Computed values

Task: estimate the PET-OMat-S (machine-learned potential) result for MoWN2 (P3m1, #156).
Answer: conventional cell volume 163.2 Å³, number of formula units Z 4 and volume per atom 10.20 Å³

Task: estimate the PBEsol result for Al4Ni2IrRu (Pmm2, #25).
Answer: volume of the conventional unit cell (Z = 1) 100.5 Å³ and volume per atom 12.56 Å³